formula & symmetry & case & theory & remark & result \\
\hline
tetragonal Pd$_8$Ge & I4/mmm & (301) surface & DFT (r2SCAN) & on (301), next to Pd & dissociation barrier of adsorbed H$_2$S (r2SCAN) 0.12 eV; final-state energy for H$_2$S dissociation onto adjacent sites (r2SCAN) -1.85 eV; r2SCAN TS energy for H$_2$S dissociation relative to the gas-phase molecule and clean surface -0.707 eV \\
hexagonal Pt$_2$GaSi$_2$ & P6$_3$/mmc & (10$\bar{1}$0) surface & DFT (r2SCAN) & on (10−10), nearest to Si & dissociation barrier of adsorbed H$_2$S (r2SCAN) 0.10 eV; r2SCAN TS energy for H$_2$S dissociation relative to the gas-phase molecule and clean surface -0.308 eV \\